r2SCAN+U+rVV10 predicts that Tl2Fe2Cl7 (space group Cm, monoclinic) has a shear modulus of 3.3 GPa, a Young's modulus of 8.9 GPa, a Poisson ratio of 0.33, a density of 3.88 g/cm³, a hydrostatic bulk modulus of 7.3 GPa and a universal anisotropy index of 5.6.

GGA-PBEsol predicts that Ir5Pt (space group Cmmm, orthorhombic) has a bulk modulus of 368 GPa.

r²SCAN predicts that the 119Sn Mössbauer parameters of Y8CoSn2 (space group C2/m, monoclinic) has an isomer shift against CaSnO3 or SnO2 (Sn) of 1.77 mm/s, a quadrupole splitting (Sn) of -1.01 mm/s, a field gradient Vzz (Sn) of 11.1 ×10²¹ V/m² and a field gradient's asymmetry (Sn) of 0.77.

r²SCAN gives the (100) surface of CuMnCr4Se8 (space group F-43m) (ending in 2 Se over Cr2Se2) a work function of 5.64 eV.